First-principles data

1. CdCl2-type NiCl2: LDA (VWN) (remark: other calculations of this phase find no net moment) magnetic moment 2.00 μB per formula unit
2. Ba2Nb5O9 (P4/mmm): r2SCAN total spin moment per formula unit 0.00 μB
3. (H3O)Cl3 (R3m): r2SCAN+D4 total magnetic moment 0.00 μB/formula unit
4. Fe3Pt2PdNi6 (Pmm2): vdW-DF-cx (remark: another spin order may be lower) net magnetic moment per f.u. 13.71 μ_B
5. Ca3Cd2As2S2 (R-3m): r2SCAN+rVV10 total magnetic moment 0.00 μB/formula unit
6. Hf2VS6 (R-3): LDA (remark: another spin order may be lower) total magnetic moment per formula unit 1.00 μB
7. Zr6CoCd2 (P-62m): PBE total spin moment 0.00 μB per formula unit
8. GeSiTe2 (R3m): r2SCAN magnetic moment 0.00 μB/formula unit
9. Cu2SiSeS2 (Imm2): r2SCAN+rVV10 net magnetic moment per f.u. 0.00 μ_B
10. MgZr2RuH4 (P4/mmm): PBEsol magnetic moment 0.00 μB per formula unit
11. lambda-Ta2O5: r2SCAN+rVV10 net magnetic moment 0.00 μB per formula unit
12. MgBe2Nb2S6 (Pc): r2SCAN magnetic moment per formula unit 0.00 μB
13. CePaS3 (Pnma): r2SCAN net magnetic moment 0.00 μB/formula unit
14. CaZnSi7P2 (R3m): HSE06 total spin moment per formula unit 0.00 μB
15. SrLuScO4 (Cmc21): r2SCAN total magnetization 0.00 μB per formula unit
16. Bi15GaO24 (P1): r2SCANh net magnetic moment per f.u. 0.00 μ_B
17. KCoSi3O8 (P-1): PBE+U magnetic moment 0.00 μB per formula unit
18. SrBCBr (Cmce): r2SCAN net magnetic moment per f.u. 0.00 μ_B
19. Ca3Ni2Ge3 (Cmcm): PBEsol magnetic moment per formula unit 0.00 μB
20. PuMg2Si2 (I4/mmm): PBE total magnetic moment 0.00 μB per formula unit
21. MnIr3 (I4/mmm): r2SCAN total magnetization 0.00 μB per formula unit
22. CrTi3Te8 (R-3m): r2SCAN+rVV10 magnetic moment per formula unit 0.00 μB
23. DyNb2Al4 (I4/mmm): PBEsol (remark: another spin order may be lower) net magnetic moment 4.90 μB per formula unit
24. Na2MnV2S6 (C2/m): r2SCAN total magnetic moment 7.00 μB per formula unit